Calculations on FeMnNi [I4mm] with GGA-PBEsol (remark: doubtful) yield a volume of the unit cell of 62.44 Å³ and a number of formula units Z of 2.
With r2SCAN+rVV10, we obtain for Pb2CdO2Br2 [C2/m] a volume of the unit cell of 319.9 Å³ and a number of formula units Z of 2.
With GGA-PBEsol, we obtain for GaNb6Pd [P3] a cell volume V of 402.8 Å³, a number of atoms in the cell of 24 and a volume per atom of 16.78 Å³.
Calculations on O6SnSr2Zr [Pmm2] with rigid-ion Morse (force field) (remark: doubtful) yield a volume of the unit cell (Z = 1) of 139.6 Å³.
Calculations on AlInMgN4Ti [P3m1] with PET-OMAD-S (machine-learned potential) yield a unit-cell volume (8 atoms) of 96.09 Å³.
Calculations on CuScSe2 [R-3m] with LDA yield a cell volume V (hexagonal axes) of 280.9 Å³ and a number of atoms in the cell of 12.
With r2SCAN+D4, we obtain for tolbachite (cupric chloride) [C2/m] a unit cell volume (Z = 2) of 129.8 Å³.
With PET-OMat-S (machine-learned potential), we obtain for Mg3N6Nb2Ta [C2/m] a unit cell volume (24 atoms) of 255.7 Å³ and a volume per atom of 10.66 Å³.
With GGA-PBE, we obtain for AuITe [P2_1/c] a unit cell volume (12 atoms) of 452.4 Å³.
With r2SCAN+rVV10, we obtain for AsCuSeTe [P3m1] a unit cell volume of 92.48 Å³, a number of atoms in the cell of 4 and a volume per atom of 23.12 Å³.
Calculations on RbAuSe [Pmma] with r²SCAN yield a volume of the conventional unit cell (Z = 2) of 208.7 Å³ and a volume per atom of 34.79 Å³.
Calculations on BePtTi [Pnma] with r²SCAN yield a conventional cell volume (Z = 4) of 163.2 Å³.